Computed values

Formula & Space group & Theory & Absorption of a small sphere in water (400 to 700 nm) [μm²/μm³] & Absorption of a small sphere in water (700 to 1350 nm) [μm²/μm³] \\
\hline
NdCuSb₂ & P4/nmm, tetragonal & r²SCAN & 13 & 6.3 \\